Calculated properties

* Ta4C3 in R3m, rhombohedral: DFT (r2SCAN) volume of the conventional unit cell (hexagonal axes) 258.1 Å³, number of atoms in the cell 21
* Ga3AgPt2Pd2La2 in I212121, orthorhombic: DFT-PBEsol conventional cell volume (Z = 4) 770.9 Å³
* Hg2BaAs2 in I4/mmm, tetragonal: PET-OMAD-S (machine-learned potential) volume of the conventional unit cell (Z = 2) 256.4 Å³
* SnSiSb2 in R3m, rhombohedral: PBE+D3(BJ) volume of the conventional unit cell (hexagonal axes) 412.5 Å³, number of formula units Z 3, volume per atom 34.37 Å³
* Cu2AgAsS4 in Pmn21, orthorhombic: DFT (r2SCAN) unit cell volume 311.5 Å³, number of formula units Z 2
* Ag2CaSe4 in I41/a, tetragonal: optPBE-vdW volume of the conventional unit cell (28 atoms) 715.5 Å³, volume per atom 25.55 Å³
* GaNb2C MAX phase in P63/mmc, hexagonal: DFT (r2SCAN) conventional cell volume (Z = 2) 115.5 Å³, volume per atom 14.44 Å³
* InSI in P3m1, trigonal: rev-vdW-DF2 conventional cell volume 96.69 Å³, number of formula units Z 1
* Zn5SeS4 in P3m1, trigonal: r²SCAN+rVV10 cell volume 399.2 Å³, number of formula units Z 2
* Gd7LuGa8O24 in Cm: DFT (r2SCAN) cell volume 892.8 Å³, number of atoms in the cell 80
* Lu6TeO12 in R-3, rhombohedral: hybrid DFT (HSE06) volume of the conventional unit cell (hexagonal axes) 741.8 Å³, number of formula units Z 3
* CuAu in I41/amd, tetragonal: DFT (r2SCAN) unit cell volume (Z = 4) 117.1 Å³
* BaK3 in Fm-3m: SevenNet-l3i5 (machine-learned potential) volume of the conventional unit cell (Z = 4) 1156 Å³
* ZnBeSiGeAs4 in I-4, tetragonal: Hartree-Fock unit-cell volume (Z = 2) 343.6 Å³
* WSe2 in C2/m: r²SCAN+rVV10 volume of the unit cell (Z = 4) 256.1 Å³
* MoNb2 in Fmmm, orthorhombic: PET-OMAD-S (machine-learned potential) conventional cell volume 200.8 Å³, number of formula units Z 4